Calculated properties

* Mn2ScBa3O9 (#164): r²SCAN lattice parameter along the a axis 5.632 Å, cell parameter along the c axis 6.913 Å, density ρ 6.215 g/cm3, ⟨dNN⟩ 2.097 Å
* amorphous Nb2O5, Ru on Nb's site, mean over sites: HSE06 (remark: this method missed its lab check; a learned potential made the glass) vertical charge transition level above the VBM, charge -1 to 0 1.65 eV, unrelaxed charge transition level, energy below E_CBM, -1 → 0 in the -1 geometry 2.67 eV, vertical charge transition level above the VBM, charge -1 to -2 4.21 eV, unrelaxed charge transition level, energy below E_CBM, -1 → -2 in the -1 geometry 0.10 eV, vertical charge transition level above the VBM, charge -2 to -1 2.33 eV, unrelaxed charge transition level, energy below E_CBM, -2 → -1 in the -2 geometry 1.98 eV
* Al4AuPdBa2 (#38): r²SCAN 5d-projected local density of states at the Fermi level per eV per barium atom 0.65, 4d-projected local density of states at the Fermi level per eV per palladium atom 0.16, 5d-projected local density of states at the Fermi level per eV per gold atom 0.083, 3p-projected local density of states at the Fermi level per eV per aluminum atom 0.46
* Ag7PS6 (P213): r²SCAN modulus of rigidity (G) 14.0 GPa, E-modulus 38.2 GPa, lateral contraction ratio ν 0.37, density ρ 5.72 g/cm3, bulk modulus B 49.1 GPa, universal elastic anisotropy index 0.09
* Al4ZnAs4Se (#160): r²SCAN average linear TEC at T = 1000 K 6.2 ppm/K, average linear TEC at T = 1300 K 6.2 ppm/K
* amorphous (TiO2)0.442(Nb2O5)0.061(Bi2O3)0.044(TeO2)0.453: r2SCAN+rVV10 (remark: a learned potential made the glass) optical relative permittivity ε_opt 4.89, ε_static 25.1
* ZnCa2Ba (#123): r²SCAN formation enthalpy -0.1 eV per atom
* PuTlO (#129): r²SCAN Tl 6s orbital occupancy per atom 1.4, centroid of the occupied Tl 6s PDOS (EF = 0) -6.18 eV, Tl 6p orbital occupancy per atom 1.7, centroid of the occupied Tl 6p PDOS (EF = 0) -2.09 eV, Pu 6d orbital occupancy per atom 1.5, centroid of the occupied Pu 6d PDOS (EF = 0) -4.59 eV
* Ti4RhS8 (#12): r²SCAN 4d-projected local density of states at the Fermi level per eV per rhodium atom 1.11, 3d-projected local density of states at the Fermi level per eV per titanium atom 0.87, 3p-projected local density of states at the Fermi level per eV per sulfur atom 0.13
* PbIn3Ru2 (#69): OFR2 density of states within about 0.4 eV of the Fermi energy 0.579 states/eV per atom
* InAu3Sc4 (#166): PET-OMat-S (machine-learned potential) formation enthalpy -0.7 eV per atom
* SmTlSe2 (#166), negative charge carriers (e⁻): HSE06 Seebeck coefficient at 300 K and a carrier concentration of 1e+18 cm⁻³ -610 μV/K, Seebeck coefficient at 300 K and a carrier concentration of 1e+19 cm⁻³ -412 μV/K, Seebeck coefficient at 300 K and a carrier concentration of 1e+20 cm⁻³ -222 μV/K, Seebeck coefficient at 300 K and a carrier concentration of 1e+21 cm⁻³ -69 μV/K
* zircon-type ZrSiO4, nearest-neighbor H_i–V_Si pair: HSE06 (remark: the host may rearrange around v_Si–H_i(0)) (0/-3) level relative to the valence band maximum 2.54 eV, (0/-3) level's depth below the conduction band minimum 3.91 eV
* ScZr2N3 (P-3m1): anisotropic Eliashberg theory in r2SCAN Tc (anisotropic Eliashberg, r2SCAN) 8.8 K
* Co8Ir3Fe3 (#65), -1.5% strain applied along the [010] axis: PBEsol total magnetic moment per atom 1.4 Bohr magnetons per atom
* RuCrSbO7 (#13): r2SCAN+U+rVV10 formation enthalpy -1.5 eV per atom